Calculated properties

With MACE-MPA-0 (machine-learned potential), we obtain for Cs2MgSnS4 (space group I-42m) a unit cell volume of 507.9 Å³, a number of atoms in the cell of 16 and a volume per atom of 31.74 Å³. Calculations on BCNbTaW2 (space group P1) with SG4 yield a unit cell volume (12 atoms) of 158.8 Å³.